Calculated properties

[r²SCAN] Ag2HgPbTe4 [I-42m]: lowest optical phonon at the zone centre (negative if imaginary) = 23.17 cm⁻¹
[r2SCAN+U+rVV10] Cu5NiCl12 [C2/m]: net magnetic moment = 0.00 μB/atom